Simulation summary

Calculations on tetragonal SnIn3Ni12 (P4/mmm, No. 123) with r²SCAN+rVV10 yield a conventional cell volume (16 atoms) of 199.7 Å³.

Calculations on hexagonal SnAu2Sb (P-6m2, No. 187) with OFR2 yield a conventional cell volume of 91.84 Å³ and a number of atoms in the cell of 4.

With rev-vdW-DF2, we obtain for hexagonal nitrogen (N) (P6_3/mmc, No. 194) (remark: doubtful: two programs disagree under rev-vdW-DF2) a conventional cell volume of 87.95 Å³ and a number of atoms in the cell of 4.

With DFT (PBEsol), we obtain for tetragonal B2CTe (I-42d, No. 122) a conventional cell volume (Z = 4) of 181.4 Å³ and a volume per atom of 11.34 Å³.